H4AlInCl10 (P1)
functional: MACE-MPA-0+D3(BJ) (machine-learned potential)
unit-cell volume: 402.7 Å³
number of formula units Z: 1

Co<sub>2</sub>FeGa (Fm-3m, No. 225)
functional: PBE0
unit-cell volume (Z = 4): 188.6 Å³
volume per atom: 11.79 Å³

Li<sub>3</sub>Lu<sub>2</sub>As<sub>3</sub> (R-3m, No. 166)
functional: r²SCAN+rVV10
unit-cell volume (hexagonal axes): 433.4 Å³
number of formula units Z: 3
volume per atom: 18.06 Å³

LaNiInRuO<sub>6</sub> (P2<sub>1</sub>/c, No. 14)
functional: r²SCAN+U
unit-cell volume (80 atoms): 989.6 Å³
volume per atom: 12.37 Å³